DFT results

PET-OMat-S (machine-learned potential) run on Al2PSb (I-42d) finished: volume of the unit cell = 400.1 Å³, number of formula units Z = 4, volume per atom = 25.01 Å³
DFT (PBE) run on Ti4CuLiS8 (F-43m) finished: volume of the unit cell = 1027 Å³, number of formula units Z = 4
r2SCAN meta-GGA run on Sn4ZnMn (I4/mcm) finished: volume of the unit cell (Z = 4) = 535.7 Å³
r2SCAN meta-GGA run on Y2EuSi3O10 (P-1) finished: volume of the unit cell = 411.2 Å³, number of atoms in the cell = 32
DFT (PBEsol) run on ZrSe3 (P21/m) finished: volume of the unit cell (Z = 2) = 187.6 Å³
MACE-MPA-0 (machine-learned potential) run on Bi2GeO5 (Cmc21) finished: volume of the unit cell (32 atoms) = 487.7 Å³
r2SCAN+rVV10 run on LiPu2Cl8 (C2/m) finished: volume of the unit cell (Z = 2) = 532.2 Å³, volume per atom = 24.19 Å³
PET-OMat-S (machine-learned potential) run on CdGeAsSb (Cc) finished: volume of the unit cell (Z = 4) = 471.6 Å³
PET-OMat-S (machine-learned potential) run on SnCdSeTe (R3m) finished: volume of the unit cell (hexagonal axes, 12 atoms) = 342.6 Å³
PET-OMAD-S (machine-learned potential) run on ordered Na0.5Li0.5H (P4/mmm) finished: volume of the unit cell = 44.26 Å³, number of atoms in the cell = 4
DFT (PBEsol) run on ZrCuF6 (P21/c) finished: volume of the unit cell = 222.8 Å³, number of atoms in the cell = 16, volume per atom = 13.92 Å³
DFT (PBEsol) run on RbCdAs (P4/nmm) finished: volume of the unit cell (Z = 2) = 172.1 Å³
SevenNet-l3i5 (machine-learned potential) run on Zn7MgS2O6 (P3m1) finished: volume of the unit cell = 224.6 Å³, number of formula units Z = 1
r2SCAN meta-GGA run on Ti9N7 (P-1) finished: volume of the unit cell (16 atoms) = 169.8 Å³, volume per atom = 10.61 Å³
DFT (PBEsol) run on Fe2CuO4 (Fd-3m) finished: volume of the unit cell = 522.4 Å³, number of atoms in the cell = 56
HSE06 hybrid DFT run on SnZnN2 (Pmc21) finished: volume of the unit cell (Z = 2) = 107.4 Å³
DFT (PBE) run on Au2TiIn (Fm-3m) finished: volume of the unit cell (16 atoms) = 296.0 Å³
r2SCAN meta-GGA run on In5Pd2La4 (P2/m) finished: volume of the unit cell = 302.7 Å³, number of formula units Z = 1, volume per atom = 27.52 Å³
DFT-LDA run on RuTaN (P4/nmm) finished: volume of the unit cell = 69.31 Å³, number of atoms in the cell = 6
PET-OMAD-S (machine-learned potential) run on BiTe (P63/mmc) finished: volume of the unit cell (Z = 2) = 125.5 Å³
r2SCAN meta-GGA run on CaO2 (I4/mmm) finished: volume of the unit cell = 72.37 Å³, number of formula units Z = 2
DFT (PBEsol) run on Y2GaInN4 (Pm) finished: volume of the unit cell = 124.1 Å³, number of formula units Z = 1
r2SCAN+SOC run on PdBaSi3 (I4mm) finished: volume of the unit cell = 199.4 Å³, number of formula units Z = 2
r2SCAN+rVV10 run on CuPt6Te (Fm-3m) finished: volume of the unit cell = 496.3 Å³, number of atoms in the cell = 32